Calculated properties

formula	space group	functional	bulk modulus [GPa]
Rb3ClBr2	P-3m1	GGA-PBEsol	15
CuF3	P6322	r²SCAN	95
Sc4Sb2AsTe	Cmmm	GGA-PBEsol	76
BeZn5S4Te2	P3m1	PET-MAD-S 1.6 (machine-learned potential)	65
RbGa7	R-3m	r²SCAN	46
Cr2Fe3Ge2	R3m	r²SCAN	116
La2RuGa10	I4/mmm	MACE-MPA-0 (machine-learned potential)	66
K2AuH	R-3m	PET-MAD-S 1.6 (machine-learned potential)	14
Ca3La3(BO3)5	P63mc	r²SCAN	121
MgScGaS4	Pnma	r²SCAN	65
Fe3AlIr2O9	P63/mcm	r²SCAN	211
TiTa3	Fm-3m	AM05	186